Compound & Symmetry & Method & Result \\
\hline
O$_{5}$SbTa & I4mm, tetragonal & CHGNet 0.3.0 (machine-learned potential) & volume of the conventional unit cell (14 atoms) 265.5 Å³ \\
Al$_{4}$W$_{11}$ & P$\bar{1}$, triclinic & r2SCAN & volume of the conventional unit cell (15 atoms) 233.4 Å³ \\
Cl$_{5}$K$_{2}$Sc & P4/mmm, tetragonal & r2SCAN & volume of the conventional unit cell 249.8 Å³; number of formula units Z 1 \\
BGdOs$_{3}$ & P6$_{3}$/mmc, hexagonal & r2SCAN & volume of the conventional unit cell 153.9 Å³; number of atoms in the cell 10 \\
Cl$_{4}$Rb$_{3}$Tl & I4/mmm, tetragonal & r2SCAN & volume of the conventional unit cell 565.3 Å³; number of formula units Z 2; volume per atom 35.33 Å³ \\
AlNY$_{2}$ & C2/m, monoclinic & r2SCAN & volume of the conventional unit cell (8 atoms) 161.3 Å³ \\
manganese orthosilicate & I$\bar{4}$2d, tetragonal & r2SCAN+U & volume of the conventional unit cell (Z = 4) 345.8 Å³ \\
Ca2Pd3Ga5 & Ibam & r2SCAN & volume of the conventional unit cell (Z = 4) 747.2 Å³ \\
Br$_{6}$Cu$_{2}$SnTl$_{2}$ & C2/m, monoclinic & r2SCAN+rVV10 & volume of the conventional unit cell (Z = 2) 683.8 Å³ \\
AlNaS$_{2}$ & I$\bar{4}$2d, tetragonal & r2SCAN+rVV10 & volume of the conventional unit cell (16 atoms) 353.6 Å³ \\
Au$_{2}$CaTe$_{2}$ & I4$_{1}$/amd, tetragonal & r2SCAN+rVV10 & volume of the conventional unit cell 577.0 Å³; number of formula units Z 4; volume per atom 28.85 Å³ \\
Al$_{2}$As$_{3}$Ga & I$\bar{4}$m2, tetragonal & LDA & volume of the conventional unit cell 268.4 Å³; number of atoms in the cell 12; volume per atom 22.37 Å³ \\
NaRbTe & P$\bar{6}$2m, hexagonal & N12 & volume of the conventional unit cell (Z = 3) 362.2 Å³ \\
AgBSeTe & I2$_{1}$2$_{1}$2$_{1}$, orthorhombic & SevenNet-l3i5 (machine-learned potential) & volume of the conventional unit cell 347.4 Å³; number of formula units Z 4 \\
As$_{2}$FeHO$_{7}$ & P1, triclinic & r2SCAN+U & volume of the conventional unit cell 130.9 Å³; number of atoms in the cell 11 \\
Ni$_{3}$Sc$_{4}$Sn & C2/m, monoclinic & r2SCAN & volume of the conventional unit cell 276.2 Å³; number of formula units Z 2 \\